Computed values

| formula | symmetry | system | expt. | theory | remark | result |
|---|---|---|---|---|---|---|
| AcPdBr | P-3m1 | - | - | r2SCAN+rVV10 | - | formation energy relative to the convex hull 68 meV per atom; cohesive energy of the solid 4.71 eV/atom; mass density 7.26 g cm⁻³; ΔEf with SOC -1.454 eV/atom |
| CaGe3Se4 | Pm | - | - | r2SCAN+rVV10 | - | K 37.1 GPa |
| Sc2O3 | - | diffusion of interstitial iron, bixbyite, q = +3, unpaired electrons: 5 | - | r2SCAN meta-GGA | this method missed its lab check | migration energy Em for 3D transport 1.48 eV |
| alpha-AgAlO2 | - | V_{O} defect, Δμ from equilibrium with the host's decomposition products | - | r2SCAN with HSE06 band edges | further charges may be stable | energy of formation for net charge +2 with the electron chemical potential at the VBM 1.31 eV; energy of formation for net charge +1 with the electron chemical potential at the VBM 2.40 eV; energy of formation for net charge 0 with the electron chemical potential at the VBM 4.03 eV |
| CsVOBrCl3 | P1 | +2% (100) biaxial strain | - | r2SCAN+D3(BJ) | - | calculated direct gap Eg,dir 1.220 eV |
| LiNiPdF6 | P42nm | - | - | r2SCAN+U | - | Li-site Vzz 0.082 ×10²¹ V/m²; EFG asymmetry (Li) 0.72; absolute value of the nuclear quadrupole coupling constant of lithium 0.079 MHz; highest Li NQR frequency 0.043 MHz; Ni-site Vzz 3.30 ×10²¹ V/m²; EFG asymmetry (Ni) 0.77 |
| MnFeB2 | Amm2 | - | - | DFT (PBEsol) | without LO-TO splitting | maximum zone-center phonon frequency (no LO-TO splitting) 772 cm^-1 |
| AgPbBiSe3 | P21/m | - | AgPbBiSe3 (cubic, Fm-3m): band gap = 0.48 eV | r2SCAN+rVV10 | - | calculated band-gap energy 1.03 eV |
| LiBO2 | Pna21 | temperature: 300 | - | r2SCAN meta-GGA | - | lattice thermal conductivity along the most conductive direction at 300 K (BTE, r2SCAN) 39.48 W/mK; isotropic average of the lattice thermal conductivity tensor at 300 K without isotopic disorder (phonon Boltzmann equation, r2SCAN meta-GGA) 38.29 W/mK; 4-phonon to total scattering rate ratio for heat-carrying modes (phonon BTE, r2SCAN, 300 K) 4.0 %; phonon mean free path at which the normalized cumulative κL reaches 0.5 (BTE with r2SCAN, T = 300 K) 104.6 nm; lattice thermal conductivity κa at 300 K from r2SCAN BTE calculations 33.44 W/mK; κph(300 K) parallel to b from the Peierls–Boltzmann equation at the r²SCAN level 39.48 W/mK |
| AcB3O6 | Ibam | - | - | HSE06 hybrid DFT | - | calculated band-gap energy 6.68 eV |
| IrCo5Ni | Cmmm | - | - | MACE-MPA-0 (machine-learned potential) | - | B0 220 GPa |
| Na2CdBr2Cl2 | Cmmm | - | - | HSE06 hybrid DFT | - | calculated smallest direct band-gap energy Eg,dir 4.43 eV; calculated Eg (with SOC) 4.35 eV |
| bixbyite In2O3 | - | Mn_{In} defect (site 1 of 2), 1 in every 16 substituted | - | HSE06 hybrid DFT | - | calculated E_LUMO − E_HOMO 1.787 eV; M_tot per cell 4 μ_B; maximum local spin moment 3.822 μ_B |
| SrPdCuGa2 | P4/nmm | - | - | r2SCAN meta-GGA | - | formation energy -0.53 eV/atom |
| EuAgSeF | P4/nmm | uniaxially strained by +3% along [110] | - | PET-OMat-S (machine-learned potential) | - | minimum optical phonon frequency ω_min at the Γ point (imaginary modes negative) 35.64 cm^-1 |
| MnPt2Zn | R-3m | - | - | r2SCAN meta-GGA | - | cell volume per atom 14.6 A^3/atom |
| CaMg2Au2Ga2 | R-3m | - | - | r2SCAN meta-GGA | - | B0 65 GPa |
| ZrMoWN3 | Imm2 | in the unit cell of ZrMoCrN3 | - | PBEsol+DMFT | - | largest lasting magnetic moment of any d shell in the paramagnetic regime 0.153 μ_B; largest unscreened (instantaneous) d-shell local moment 1.650 μ_B; quasiparticle mass renormalisation 1.080 |
| Ba2SnBiAs | P21/m | at T = 300 K | - | r2SCAN+rVV10 | - | median speed of the phonons responsible for heat conduction along the hardest heat-flow direction 0.82 km/s; median lifetime of phonons carrying heat along the worst-conducting direction 6.5 ps |
| Pd2AsTe | P-6m2 | - | - | r2SCAN meta-GGA | - | imaginary dielectric function ε2 (interband only) at 3 eV 7.2; imaginary dielectric function ε2 (interband only) at 5 eV 6.1 |
| MgMn4O8 | Pc | - | - | r2SCAN+U shifted to the HSE06 gap | - | static refractive index n(0) 2.23; electronic dielectric constant 4.97; real refractive index (589 nm) 2.37; optical anisotropy Δn in the long-wavelength limit 0.120; birefringence value (Δn) at λ = 589 nm 0.136; E_onset (direct absorption, α = 1/μm) 2.56 eV |
| BaNbF7 | P21/m | - | - | r2SCAN meta-GGA | - | C44 20.8 GPa; C55 32.7 GPa; C66 23.2 GPa; C15 -2.0 GPa; C25 -3.5 GPa; C35 10.1 GPa |
| 2H-WSe2 | - | N_{Se}-P_{Se} | - | r2SCAN meta-GGA | - | pairing energy (isolated defects minus complex) for (N_{Se}-P_{Se})^{0} from N_{Se}^{0} + P_{Se}^{0} 0.20 eV; pairing energy (isolated defects minus complex) for (N_{Se}-P_{Se})^{1-} from N_{Se}^{0} + P_{Se}^{1-} 0.01 eV |
| Ca4Ti4O11 | P1 | - | - | r2SCAN+U | - | electron effective mass me* (5° off the b-axis) 0.62 mₑ; conduction-band effective mass 5° off the bc-plane normal 0.78 mₑ; me* along c 34 mₑ |